Computed values

HSEsol gives Sn8AgBa15Te24 [P1] a density of 5.41 g/cm^3 and an E_compound − E_competing phases of 82 meV/atom.
r²SCAN+D3(BJ) gives As3PS6 [P21] a density of 3.182 g/cm^3, an average nearest-neighbour interatomic distance of 2.211 Å, a lattice constant a of 4.318 Å, a b lattice parameter of 9.609 Å, a c of 11.27 Å and a conventional unit-cell parameter β of 90.06 °.